{"compound": "YMg2", "space_group": "Fd-3m", "method": "r2SCAN", "principal component of the electric field gradient at the yttrium site [×10²¹ V/m²]": 0.00, "principal component of the electric field gradient at the magnesium site [×10²¹ V/m²]": 0.64, "electric field gradient asymmetry η at the magnesium nucleus": 0.00, "Mg NQCC (absolute value) [MHz]": 3.10, "highest nuclear quadrupole resonance frequency of magnesium [MHz]": 0.931}
{"compound": "Ag2ZnSnTe3S", "space_group": "Cm", "method": "r²SCAN+rVV10", "principal component of the electric field gradient at the tin site [×10²¹ V/m²]": 3.48, "electric field gradient asymmetry η at the tin nucleus": 0.85, "principal component of the electric field gradient at the sulfur site [×10²¹ V/m²]": 10.3, "electric field gradient asymmetry η at the sulfur nucleus": 0.62, "S NQCC (absolute value) [MHz]": 17.3, "highest nuclear quadrupole resonance frequency of sulfur [MHz]": 9.19}
{"compound": "Ca2P2Se6", "space_group": "R-3", "method": "r²SCAN+rVV10", "principal component of the electric field gradient at the selenium site [×10²¹ V/m²]": 47.3, "electric field gradient asymmetry η at the selenium nucleus": 0.07}
{"compound": "Mg2VGa3", "space_group": "Cmcm", "method": "r2SCAN", "principal component of the electric field gradient at the magnesium site [×10²¹ V/m²]": 0.97, "electric field gradient asymmetry η at the magnesium nucleus": 0.18, "Mg NQCC (absolute value) [MHz]": 4.66, "highest nuclear quadrupole resonance frequency of magnesium [MHz]": 1.39, "principal component of the electric field gradient at the vanadium site [×10²¹ V/m²]": -0.90, "electric field gradient asymmetry η at the vanadium nucleus": 0.43}
{"compound": "ScTi4Rh5", "space_group": "P4/mmm", "method": "r2SCAN", "principal component of the electric field gradient at the scandium site [×10²¹ V/m²]": -2.72, "electric field gradient asymmetry η at the scandium nucleus": 0.00, "Sc NQCC (absolute value) [MHz]": 14.5, "highest nuclear quadrupole resonance frequency of scandium [MHz]": 3.11}
{"compound": "La2Au3SnGe4", "space_group": "P-4m2", "method": "r2SCAN", "principal component of the electric field gradient at the lanthanum site [×10²¹ V/m²]": -1.54, "electric field gradient asymmetry η at the lanthanum nucleus": 0.53, "La NQCC (absolute value) [MHz]": 7.69, "highest nuclear quadrupole resonance frequency of lanthanum [MHz]": 1.60, "principal component of the electric field gradient at the tin site [×10²¹ V/m²]": -19.1, "electric field gradient asymmetry η at the tin nucleus": 0.00}
{"compound": "GaSnF4", "space_group": "C2/m", "method": "r2SCAN", "principal component of the electric field gradient at the gallium site [×10²¹ V/m²]": -11.1, "electric field gradient asymmetry η at the gallium nucleus": 0.06, "Ga NQCC (absolute value) [MHz]": 45.8, "highest nuclear quadrupole resonance frequency of gallium [MHz]": 22.9, "principal component of the electric field gradient at the tin site [×10²¹ V/m²]": -14.5, "electric field gradient asymmetry η at the tin nucleus": 0.41}
{"compound": "KCu2F5", "space_group": "Imma", "method": "r²SCAN+U", "principal component of the electric field gradient at the potassium site [×10²¹ V/m²]": 1.88, "electric field gradient asymmetry η at the potassium nucleus": 0.90, "K NQCC (absolute value) [MHz]": 2.74, "highest nuclear quadrupole resonance frequency of potassium [MHz]": 1.54}